Compound & Symmetry & System & Functional & Result \\
\hline
Y(HCO$_{2}$)$_{3}$ & R3m, rhombohedral & - & HSE06 & calculated lowest direct bandgap 5.87 eV; bandgap calculated with spin–orbit coupling (SOC) 5.87 eV \\
marcasite LiO$_{2}$ & - & - & HSE06 & calculated lowest direct bandgap 2.38 eV \\
AgIn3Sb2Te2 & P-4m2 & - & HSE06 & calculated lowest direct bandgap 0.44 eV \\
pyrite-type NiS$_{2}$ & Pa$\bar{3}$, cubic & on the r2SCAN structure & G0W0 from HSE06 & calculated lowest direct bandgap 2.42 eV \\
CrSr$_{2}$Cl$_{6}$ & P2$_{1}$/c, monoclinic & - & HSE06 & calculated lowest direct bandgap 3.34 eV \\
GdAsO3 & P63/mmc & - & HSE06 & calculated lowest direct bandgap 2.27 eV; ρ 6.57 g/cm^3; decomposition energy ΔE$_{d}$ (compound minus competing phases) 411 meV per atom \\
Bi2ZnTiO6 & P4mm & - & HSE06 & calculated lowest direct bandgap 3.24 eV; bandgap calculated with spin–orbit coupling (SOC) 1.95 eV; calculated smallest direct gap including spin–orbit coupling (SOC) 2.98 eV \\
Rb₃LiBr₄ & R3̄c & - & HSE06 & calculated lowest direct bandgap 5.32 eV \\